Computed values

Within DFT-r2SCAN, yttrium oxytungstate [P212121, orthorhombic] is found to have a unit cell volume of 468.0 Å³ and a number of atoms in the cell of 36.
Within WC, LiCaSb [P4/nmm] is found to have a cell volume (6 atoms) of 147.2 Å³ and a volume per atom of 24.53 Å³.
Ba4ICl7 [Pm, monoclinic] was studied in DFT (LDA), where its unit cell volume equals 338.5 Å³ and its number of formula units Z equals 1.
NiPdTiSi [F-43m, cubic] was studied in AM05, where its cell volume equals 209.0 Å³ and its number of formula units Z equals 4.